| crystal | space group | theory | result |
|---|---|---|---|
| CaMo₂O₄ | I-4m2 | r2SCAN meta-GGA | unit cell volume 326.5 Å³; number of atoms in the cell 28; volume per atom 11.66 Å³ |
| AgHg₂AlSe₄ | I-4 | r2SCAN+rVV10 | unit-cell volume 424.8 Å³; number of atoms in the cell 16; volume per atom 26.55 Å³ |
| SrCa₂BiN₃ | Cmm2 | r2SCAN meta-GGA | unit-cell volume (154 atoms) 3913 Å³; volume per atom 25.41 Å³ |
| Zr₂S | P6₃/mmc | HSE06 hybrid DFT | cell volume (Z = 2) 120.8 Å³ |
| SrPtUO₆ | P-31c | r2SCAN meta-GGA | unit cell volume 273.4 Å³; number of formula units Z 2; volume per atom 15.19 Å³ |
| Sc₂Cu₂S₅ | P4₂/m | HSE06 hybrid DFT | cell volume V (18 atoms) 335.2 Å³ |
| kyawthuite (BiSbO₄) | - | HSE06 hybrid DFT | unit cell volume (Z = 4) 317.8 Å³ |
| CsCl-type ZrZn | - | r2SCAN meta-GGA | cell volume 36.74 Å³; number of formula units Z 1 |
| W₂Re₂SeTe₇ | P3m1 | r2SCAN+rVV10 | unit cell volume 303.0 Å³; number of formula units Z 1 |
| DyLuCu₂O₂Se₂ | P4mm | r2SCAN meta-GGA | unit cell volume (Z = 1) 128.2 Å³; volume per atom 16.02 Å³ |
| K₄H₃F | I4/mmm | HSE06 hybrid DFT | unit-cell volume 346.5 Å³; number of atoms in the cell 16 |
| CeSi | Pnma | MS2 | cell volume V 190.2 Å³; number of atoms in the cell 8; volume per atom 23.77 Å³ |
| SrZn₂InSi | C2 | DFT (PBEsol) | volume of the unit cell 206.6 Å³; number of formula units Z 2 |
| VO(AsO₄) | P4/n | r2SCAN+D4 | conventional cell volume (14 atoms) 162.5 Å³; volume per atom 11.61 Å³ |
| Mg₄IrAuIn₂ | P-6m2 | DFT (PBEsol) | unit-cell volume 158.4 Å³; number of atoms in the cell 8 |
| PbZrO₃ | P4mm | r2SCAN meta-GGA | cell volume 73.15 Å³; number of atoms in the cell 5; volume per atom 14.63 Å³ |